First-principles data

Q: What does rev-vdW-DF2 give for GaGe$_2$SbTe$_5$ in P3m1?
A: The unit-cell volume (9 atoms) is 255.5 Å³ and the volume per atom is 28.39 Å³.

Task: estimate the r2SCAN+U result for LiCrTc2O6 in R3.
Answer: unit cell volume (hexagonal axes) 309.0 Å³, number of atoms in the cell 30 and volume per atom 10.30 Å³

Task: estimate the r2SCAN-L result for ZnPtAl5 in P4/mmm.
Answer: unit-cell volume 115.6 Å³ and number of formula units Z 1

Task: estimate the DFT (r2SCAN) result for CoFeNi in I4mm.
Answer: conventional cell volume (6 atoms) 66.54 Å³

Task: estimate the DFT-PBE result for Ge$_3$MoSi$_3$W$_2$ in Cm.
Answer: unit cell volume (18 atoms) 262.6 Å³

Q: What does MACE-MPA-0 (machine-learned potential) give for CaCu5-type LaCo5 in P6/mmm?
A: The cell volume V (Z = 1) is 87.54 Å³ and the volume per atom is 14.59 Å³.

Q: What does r2SCAN+U give for BaCoCuO$_5$Y in P4/nmm?
A: The unit cell volume (18 atoms) is 226.3 Å³.

Task: estimate the hybrid DFT (HSE06) result for B$_3$Br$_2$ClO$_9$Sn$_6$ in R3.
Answer: cell volume (hexagonal axes) 1219 Å³, number of formula units Z 3 and volume per atom 19.34 Å³